Computed values

Within r²SCAN, La3Co2Al3 (C2/m) is found to have a nearest neighbours (Co–Al) of 2.44 Å, a nearest neighbours (La–Co) of 2.53 Å, a nearest neighbours (Al–Al) of 3.23 Å and a nearest neighbours (La–Al) of 3.27 Å.

Within r²SCAN, Ni5Zn (C2/m) is found to have a nearest neighbours (Ni–Ni) of 2.44 Å and a nearest neighbours (Zn–Zn) of 2.50 Å.

Within r²SCAN, V5Ru6Ir (Immm) is found to have a nearest neighbours (V–Ru) of 2.47 Å and a nearest neighbours (V–Ir) of 2.65 Å.

Mg(H2PO4)2·4H2O (P-1) was studied in r²SCAN+rVV10, where its nearest neighbours (H–O) equals 0.96 Å, its nearest neighbours (P–O) equals 1.50 Å and its nearest neighbours (Mg–O) equals 2.03 Å.

Within r²SCAN+U+rVV10, BaMnIn2I6 (R3) is found to have a nearest neighbours (Mn–I) of 2.90 Å, a nearest neighbours (Ba–I) of 3.38 Å and a nearest neighbours (In–I) of 3.42 Å.

Within r²SCAN+rVV10, C6H10O3 (P3_2) is found to have a nearest neighbours (H–O) of 0.98 Å, a nearest neighbours (C–H) of 1.09 Å, a nearest neighbours (C–O) of 1.21 Å and a nearest neighbours (C–C) of 1.51 Å.

CdRhTeO6 (P-31c) was studied in r²SCAN, where its nearest neighbours (Te–O) equals 1.94 Å, its nearest neighbours (Rh–O) equals 1.99 Å and its nearest neighbours (Cd–O) equals 2.32 Å.

ordered BaAu2Ga1.5Al0.5 (P-4m2) was studied in r²SCAN, where its nearest neighbours (Au–Al) equals 2.65 Å, its nearest neighbours (Au–Ga) equals 2.65 Å and its nearest neighbours (Ba–Au) equals 3.51 Å.